Task: estimate the r2SCAN meta-GGA result for CuCrSnS₄ (#91).
Answer: rigidity modulus 45 GPa and elastic modulus (E) 116 GPa

Task: estimate the r2SCAN meta-GGA result for Hf4CN3 (P63/mmc).
Answer: rigidity modulus 174 GPa and elastic modulus (E) 429 GPa

Task: estimate the r2SCAN meta-GGA result for vaterite-type ErBO₃ (#15).
Answer: rigidity modulus 110 GPa and elastic modulus (E) 276 GPa

Task: estimate the r2SCAN meta-GGA result for Sc3Co2Ge7 (Cmmm).
Answer: rigidity modulus 37.7 GPa, elastic modulus (E) 101 GPa, Poisson's ratio 0.35, volumetric mass density 6.31 g cm⁻³, bulk modulus B 109 GPa and A^U 0.53

Task: estimate the r2SCAN meta-GGA result for Ba3ZnSb2O9 (P-3m1).
Answer: rigidity modulus 77.2 GPa, elastic modulus (E) 196 GPa, Poisson's ratio 0.27, volumetric mass density 6.99 g cm⁻³, bulk modulus B 140 GPa and A^U 0.52

Task: estimate the r²SCAN+rVV10 result for VRe₂O₉ (#36).
Answer: rigidity modulus 25 GPa and elastic modulus (E) 61 GPa

Task: estimate the r²SCAN+rVV10 result for Y₂ZrSb₃ (#139).
Answer: rigidity modulus 45.0 GPa, elastic modulus (E) 113 GPa, Poisson's ratio 0.25, volumetric mass density 6.35 g cm⁻³, bulk modulus B 75.9 GPa and A^U 1.5

Q: What does r2SCAN meta-GGA give for Y3Ga9Al2 (Immm)?
A: The rigidity modulus is 40.2 GPa, the elastic modulus (E) is 103 GPa, the Poisson's ratio is 0.28, the volumetric mass density is 6.00 g cm⁻³, the bulk modulus B is 78.8 GPa and the A^U is 0.30.

Q: What does r2SCAN meta-GGA give for La3AuGe3 (Imm2)?
A: The rigidity modulus is 37.8 GPa, the elastic modulus (E) is 96.4 GPa, the Poisson's ratio is 0.28, the volumetric mass density is 7.58 g cm⁻³, the bulk modulus B is 71.7 GPa and the A^U is 0.28.

Task: estimate the r2SCAN meta-GGA result for In₂TeO₆ (#136).
Answer: rigidity modulus 79 GPa and elastic modulus (E) 208 GPa

Task: estimate the r2SCAN meta-GGA result for Mo₅RhIr₄ (#123).
Answer: rigidity modulus 186 GPa, elastic modulus (E) 468 GPa, Poisson's ratio 0.26, volumetric mass density 15.3 g cm⁻³, bulk modulus B 324 GPa and A^U 0.71

Task: estimate the r2SCAN meta-GGA result for CoGaV₃Se₈ (#160).
Answer: rigidity modulus 38 GPa and elastic modulus (E) 94 GPa

Task: estimate the r²SCAN+rVV10 result for TlHoTe₂ (#166).
Answer: rigidity modulus 22.6 GPa, elastic modulus (E) 56.3 GPa, Poisson's ratio 0.25, volumetric mass density 7.70 g cm⁻³, bulk modulus B 36.9 GPa and A^U 1.4
In the lab, it shows a density of 7.48 g/cm³ (α-NaFeO2 type, X-ray density).

Q: What does r2SCAN meta-GGA give for ZrCu₂Si₂ (#139)?
A: The rigidity modulus is 77 GPa and the elastic modulus (E) is 198 GPa.

Task: estimate the r2SCAN meta-GGA result for CaSeO₃ (#62).
Answer: rigidity modulus 32 GPa and elastic modulus (E) 83 GPa

Q: What does GGA-PBEsol give for SbO(PO₄) (#15)?
A: The rigidity modulus is 49 GPa and the elastic modulus (E) is 124 GPa.

Q: What does r²SCAN+U give for CuCr₂O₅ (#15)?
A: The rigidity modulus is 87.9 GPa, the elastic modulus (E) is 226 GPa, the Poisson's ratio is 0.29, the volumetric mass density is 5.19 g cm⁻³, the bulk modulus B is 171 GPa and the A^U is 0.33.

Task: estimate the r2SCAN meta-GGA result for Er₃Fe₂Si₃ (#63).
Answer: rigidity modulus 75 GPa and elastic modulus (E) 179 GPa

Q: What does r2SCAN meta-GGA give for Ca₃Pt₄Al₄ (#217)?
A: The rigidity modulus is 20.3 GPa, the elastic modulus (E) is 56.5 GPa, the Poisson's ratio is 0.39, the volumetric mass density is 7.33 g cm⁻³, the bulk modulus B is 88.1 GPa and the A^U is 0.26.

Q: What does r2SCAN meta-GGA give for B2 LaMg (#221)?
A: The rigidity modulus is 20.9 GPa, the elastic modulus (E) is 52.0 GPa, the Poisson's ratio is 0.25, the volumetric mass density is 4.30 g cm⁻³, the bulk modulus B is 34.4 GPa and the A^U is 3.1.

Task: estimate the r2SCAN meta-GGA result for Sc₁₂Co₆Pd (#204).
Answer: rigidity modulus 22.0 GPa, elastic modulus (E) 60.1 GPa, Poisson's ratio 0.37, volumetric mass density 4.70 g cm⁻³, bulk modulus B 76.0 GPa and A^U 1.8

Task: estimate the r²SCAN+rVV10 result for SrHI (#129).
Answer: rigidity modulus 15.4 GPa, elastic modulus (E) 37.6 GPa, Poisson's ratio 0.22, volumetric mass density 4.61 g cm⁻³, bulk modulus B 16.5 GPa and A^U 4.3
When it is measured, the density is 4.43 g/cm³ (PbClF type, 298 K).

Q: What does r²SCAN+rVV10 give for CsRbNa₂ZrO₄ (#46)?
A: The rigidity modulus is 11 GPa and the elastic modulus (E) is 31 GPa.

Task: estimate the r2SCAN meta-GGA result for Yb₄Mg₄Fe₃H₂₂ (#215).
Answer: rigidity modulus 51.3 GPa, elastic modulus (E) 124 GPa, Poisson's ratio 0.21, volumetric mass density 5.73 g cm⁻³, bulk modulus B 71.6 GPa and A^U 0.00

Task: estimate the r2SCAN meta-GGA result for Ca₇Ni₄Sn₁₃ (#83).
Answer: rigidity modulus 32.8 GPa, elastic modulus (E) 83.6 GPa, Poisson's ratio 0.27, volumetric mass density 5.93 g cm⁻³, bulk modulus B 61.3 GPa and A^U 0.10

Q: What does r2SCAN meta-GGA give for Y₃In₂ (#127)?
A: The rigidity modulus is 38 GPa and the elastic modulus (E) is 95 GPa.

Q: What does r²SCAN+rVV10 give for C₁₂H₁₆N₄Na (#15)?
A: The rigidity modulus is 4.5 GPa, the elastic modulus (E) is 11.8 GPa, the Poisson's ratio is 0.33, the volumetric mass density is 1.31 g cm⁻³, the bulk modulus B is 10.8 GPa and the A^U is 4.4.

Q: What does r2SCAN meta-GGA give for CrMnCoGe (F-43m)?
A: The rigidity modulus is 75.2 GPa, the elastic modulus (E) is 188 GPa, the Poisson's ratio is 0.25, the volumetric mass density is 7.82 g cm⁻³, the bulk modulus B is 123 GPa and the A^U is 1.6.

Task: estimate the r2SCAN meta-GGA result for Gd₂Ni₁₂As₇ (#174).
Answer: rigidity modulus 52.9 GPa, elastic modulus (E) 143 GPa, Poisson's ratio 0.35, volumetric mass density 8.94 g cm⁻³, bulk modulus B 157 GPa and A^U 0.07

Q: What does r2SCAN meta-GGA give for IrBiP (P21/c)?
A: The rigidity modulus is 88.7 GPa, the elastic modulus (E) is 220 GPa, the Poisson's ratio is 0.24, the volumetric mass density is 12 g cm⁻³, the bulk modulus B is 141 GPa and the A^U is 0.40.

Q: What does r²SCAN+rVV10 give for La₄PtGa₃ (#25)?
A: The rigidity modulus is 18 GPa and the elastic modulus (E) is 49 GPa.

Q: What does r2SCAN meta-GGA give for LaAgGa₂Al₄ (#123)?
A: The rigidity modulus is 44.4 GPa, the elastic modulus (E) is 113 GPa, the Poisson's ratio is 0.27, the volumetric mass density is 5.23 g cm⁻³, the bulk modulus B is 81.9 GPa and the A^U is 0.44.